Simulation summary

PbSi6C7 (I-4m2) / GGA-PBEsol (remark: doubtful) / mean electronic relative permittivity 8.012 / mean lattice thermal conductivity at 300 K 135.8 W/(m K) / lattice thermal conductivity across the c axis at 300 K 184.8 W/(m K) / mean lattice thermal conductivity at 300 K with a single isotope of each element 148.7 W/(m K) / long-wavelength refractive index (mean over directions) 2.831
HfVO4 (C2/m) / HSE06, on the structure from r2SCAN+U / electronic permittivity 4.18
Li2AlO(BO3) (P21/c), (001) slab, top layer O, then B / r2SCAN meta-GGA / filled surface states above valence top 0.64 eV / empty surface states below conduction bottom 0.47 eV / tensile surface stress averaged over directions -0.2 N/m
Ca2LaTaN4 (Pmn21) / r2SCAN meta-GGA / largest shear thickness coupling k2 41.0 % / largest clamped film e31f 2.59 C/m² / largest harvesting figure 35.4 GPa
Sr3Mg2Sn9 (Immm) / r2SCAN meta-GGA / interband ε2 (3 eV) 15 / interband ε2 (5 eV) 4.3
BaCrRuH6 (Cc) / r2SCAN meta-GGA / bulk modulus 55 GPa
CaPd(BO3)2 (R-3) / r2SCAN meta-GGA / isochoric specific heat at 298 K 0.586 J/(g K)
TiFeRhAl (F-43m), titanium-site vacancy (V_Ti), defect formation energy minimized over growth conditions / r2SCAN with HSE06 band edges / formation energy with Fermi level at valence band top (charge +1) 3.02 eV / formation energy with Fermi level at valence band top (charge -2) 5.20 eV
Ca3CuGa3Sn2 (P-62m) / r2SCAN meta-GGA / states at the Fermi level 0.23 per eV per atom
Mn2Au3Al3 (P63/mcm) / r2SCAN meta-GGA / resistivity times mean free path along worst axis 27.4 ×10⁻¹⁶ Ω m² / spin polarisation of current 24 %
LiNpTi2O8 (C2/m) / r2SCAN shifted to the HSE06 gap / refractive index at 589 nm (at 40° from a) 2.36 / refractive index at 589 nm (along b) 2.43 / refractive index at 589 nm (at 38° from c) 2.53
BaZn2N2 (P-3m1) / PET-OMAD-S (machine-learned potential) / lowest optical phonon at the zone centre (negative if imaginary) 93.78 cm⁻¹
Cu4TiSe4 (I-42m) / r2SCAN meta-GGA / shear modulus 32.4 GPa / Young's modulus 84.1 GPa / Poisson ratio 0.30 / density 5.78 g/cm³ / hydrostatic bulk modulus 69.0 GPa / universal anisotropy index 0.18
TiPd7 (I4/mmm), (100)-plane biaxial strain: +2.4%, cell clamped out of plane / GGA-PBEsol / lowest optical phonon at the zone centre (negative if imaginary) 92.76 cm⁻¹
MnFe3Al4 (P4/mmm) / r2SCAN meta-GGA / density 5.25 g/cm³ / energy above competing phases -11 meV/atom / cohesive energy 4.23 eV/atom / states at Fermi level 0.32 per eV per atom
Cs2SiS3 (C2/m), uniaxial strain ∥ [010]: -2.25%, transverse dimensions constant / r2SCAN meta-GGA / mean distance to the nearest neighbour 2.571 Å / shortest distance from Cs to its first shell of neighbours 3.469 Å / longest distance from Cs to its first shell of neighbours 3.907 Å
CrMn2B6 (Immm) / r2SCAN meta-GGA / reflectance (450 nm) 47 % / reflectance (550 nm) 49 % / reflectance (633 nm) 51 % / reflectance (650 nm) 52 %
Mg(BF4)2 (C2/m) / r2SCAN+rVV10 and r2SCAN / electron Frohlich coupling 2.82 / electron polaron binding 244 meV / electron polaron mass 1.1 m_e / mean longitudinal polar phonon 83 meV
Cu2Se (C2/m) / r2SCAN+rVV10 / absorption of a small sphere in water (400 to 700 nm) 15 μm²/μm³ / absorption of a small sphere in water (700 to 1350 nm) 3.2 μm²/μm³
Bi3O4F (P2/c), free holes / HSE06 with spin–orbit coupling / highest power factor over relaxation time (300 K) 6.8 ×10¹⁰ W/(m K² s) / highest power factor over relaxation time (600 K) 14 ×10¹⁰ W/(m K² s) / highest power factor over relaxation time (900 K) 18 ×10¹⁰ W/(m K² s)
β-tellurium dioxide, neutral oxygen-site vacancy (V_O), O-rich growth conditions, 8c site at fractional coordinates (0.02, 0.21, 0.33) / r2SCAN+rVV10 / unrelaxed formation energy 3.51 eV / change of net moment 0.0 μB
Pnma YScO3(100) on I-42d AgGaS2(110) / r2SCAN+rVV10 with HSE06 band edges / valence offset (film less substrate) -1.83 eV / conduction offset (film less substrate) 2.20 eV
BaSnS2 (P21/m) / r2SCAN+rVV10 shifted to the HSE06 gap / theoretical onset above band gap 0.05 eV / onset of direct absorption at 10 per μm 2.57 eV / direct absorption at 589 nm 5.7 per μm / efficiency of an ideal solar cell 0.5 μm thick by direct absorption 31.9 %
K2NaMoF6 (Fm-3m), (210) surface, ending in half a plane of K2F2 over NaMoF4, from the bulk band edges / r2SCAN+U / surface ionization energy 4.28 eV
CeCrGe3 (P63/mmc) / r2SCAN meta-GGA / unscreened plasma energy of free electrons 1.78 eV / least unscreened plasma energy over polarisations 1.11 eV / lowest plasmon 15.82 eV / sunlight absorbed by an opaque piece 46 % / daylight through a 10 nm film 19 % / width of hyperbolic range 0.00 eV
NbV5C3 (C2/m) / r2SCAN meta-GGA / mean Bader basin volume (Nb) 14.6 Å³ / mean Bader basin volume (V) 11.0 Å³ / mean Bader basin volume (C) 11.6 Å³
Cu2Ge2AsP3 (C2), at 300 K / r2SCAN meta-GGA / frequency below which heat is carried in 100 nm grains (50%) 66 cm-1 / frequency below which heat is carried in 100 nm grains (90%) 140 cm-1
V4C2P (Cmcm) / r2SCAN meta-GGA / volume 10.7 Å³ per atom
ZnWO4 (Pnc2) / HSE06 hybrid DFT / energy relative to the P2/c order 65.29 meV/atom
Ca3SnSe4 (P4/mmm) / r2SCAN+rVV10 / energy above hull 22 meV/atom / cohesive energy 4.47 eV/atom / density 4.40 g/cm³ / formation energy with spin-orbit coupling -1.846 eV/atom
Ba2PdPtIn4 (Amm2) / PBEsol with spin–orbit coupling / resistivity at 300 K (a) 29 μΩ cm / resistivity at 300 K (b) 30 μΩ cm / resistivity at 300 K (c) 28 μΩ cm
SrZrO3 (110) [Pm-3m]/Sr2NBr (10-14) [R-3m] / r2SCAN+rVV10 / work of separation 0.768 J/m² / shortest distance across 2.38 Å / interface dipole 0.414 eV